formula, symmetry, theory, result
Ge2SSe3, "P-1, no. 2", rVV10, cell volume (12 atoms) 276.9 Å³
Sc2AsSe, "R-3m, no. 166", MACE-MPA-0 (machine-learned potential), cell volume (hexagonal axes) 247.8 Å³; number of formula units Z 3
Sr2Zn3GaGe4, P-4m2, r²SCAN, volume of the conventional unit cell 206.2 Å³; number of atoms in the cell 10
LiAlSe2 (lithium aluminum diselenide), "P-3m1, no. 164", DFT-LDA, cell volume V (Z = 1) 70.89 Å³; volume per atom 17.72 Å³
PtRh5TaTi, "Pmm2, no. 25", GGA-PBEsol, volume of the conventional unit cell 113.0 Å³; number of formula units Z 1
ZnCdMgO3, "P-3m1, no. 164", GGA-PBEsol, unit cell volume (Z = 2) 127.5 Å³
Mo7Li5N12, "C2/m, no. 12", r²SCAN, volume of the unit cell 455.0 Å³; number of formula units Z 2
GaAuZr, "Pnma, no. 62", GGA-PBEsol, unit-cell volume (12 atoms) 211.4 Å³
Ni2MgCe2, "P4/mbm, no. 127", r²SCAN, unit cell volume 203.5 Å³; number of atoms in the cell 10
Pb6Mg4Se4TeS5, Pm, GGA-PBEsol, unit cell volume (20 atoms) 486.6 Å³
Mg2BaP2O8, "R-3, no. 148", r2SCAN+D4, "unit cell volume (hexagonal axes, 39 atoms) 464.8 Å³"
GaInN2, "R-3m, no. 166", r²SCAN, "volume of the unit cell (hexagonal axes, 12 atoms) 132.4 Å³"